TmCu2Ge2 (space group I4/mmm)
functional: r²SCAN+rVV10, for the best-conducting or the mean polarisation
interband onset energy (interband ε₂ = 1, best-conducting or average polarisation): 0.36 eV

Nb2SnC MAX phase (space group P63/mmc)
functional: r²SCAN+rVV10
G (polycrystalline average): 86.3 GPa
isotropic Young's modulus: 223 GPa
Poisson's ratio (polycrystalline average): 0.289
C11: 269 GPa
C12: 107 GPa
C13: 141 GPa
observed: Young's modulus = 216 GPa (211 MAX phase)